DFT results

Calculations on tetragonal Zn3Au4Ba2Ge (space group #115) with r2SCAN yield a quadrupole coupling size (Ge) of 21.5 MHz and a highest NQR line (Ge) of 3.59 MHz.
Calculations on monoclinic Ti3Pb2O8 (space group #12) with r2SCAN+rVV10 yield a mean on site force constant (Pb) of 120 N/m, a mean on site force constant (Ti) of 305 N/m and a mean on site force constant (O) of 185 N/m.
With LDA (VWN), we obtain for orthorhombic LiNaCl2 (space group #38) a theoretical band gap of 4.75 eV.
With band alignment in G0W0 (on r2SCAN's bands), we obtain for the (001) surface of Ge9Se16F4 (space group P1) (remark: from the mean of two unlike faces) a surface ionisation energy by G0W0 at the most stable face of 7.80 eV and a surface electron affinity by G0W0 of 4.82 eV.
Calculations on tetragonal CaAs2O4 (space group #139) with r2SCAN yield a volume of 13.0 Å³ per atom.
With r2SCAN+rVV10, we obtain for tetragonal Bi4AgRh3Ba2 (space group #115) a states at the Fermi level per eV per atom of its element (Ba 5d) of 0.47, a states at the Fermi level per eV per atom of its element (Rh 4d) of 0.86, a states at the Fermi level per eV per atom of its element (Ag 4d) of 0.089, a states at the Fermi level per eV per atom of its element (Bi 6s) of 0.056 and a states at the Fermi level per eV per atom of its element (Bi 6p) of 0.52.
Calculations on the (10-14) face of hexagonal SnGaSr (space group #194) (outermost layer Ga, subsurface Sn) with r2SCAN yield a surface energy of 0.57 J/m².
With optPBE-vdW, we obtain for orthorhombic In7N2PAs4 (space group #44) (pressure: 1.5 GPa) a volume of 24.4 Å³ per atom.
With r2SCAN+rVV10, we obtain for rhombohedral Sb4Te3 (space group #166) (300 K) a median speed (heat carriers along the worst direction) of 0.63 km/s and a median lifetime (heat carriers along the worst direction) of 11 ps.
With r2SCAN+rVV10, we obtain for orthorhombic C6H3Br3N2 (space group #29) an energy above hull of 469 meV/atom, a cohesive energy of 4.54 eV/atom and a density of 2.73 g/cm³.
Calculations on rhombohedral InTlK2Br6 (space group #146) with r2SCAN+rVV10 yield a hole mass (in the ab plane) of 1.8 m_e and a hole mass (along c) of 1.4 m_e.
With r2SCAN with HSE06 band edges, we obtain for S on N's site in β-Ge3N4 (space group P63/m) (site 6h at 0.33 0.3 0.25, in equilibrium with the phases into which the crystal would decompose) (remark: further charges may be stable) a formation energy with Fermi level at valence band top (charge 0) of 3.58 eV and a formation energy with Fermi level at valence band top (charge -1) of 8.08 eV.
Calculations on BaCaIr2Ge6 (space group Amm2) (at 12 GPa) with SG4 yield a density of states within about 0.2 eV of the Fermi level of 0.340 states/eV per atom.
With r2SCAN+U, we obtain for trigonal ULiKBr6 (space group #163) a net moment of 0.22 μB per atom.
With PBEsol, we obtain for trigonal CuCo (space group #164) (pressure: 5 GPa) a change in volume of -2.376 %.
Calculations on amorphous Al54Ba25Si16Sr5 oxide with r2SCAN+rVV10 (remark: a learned potential made the glass) yield a density of 3.73 g/cm³.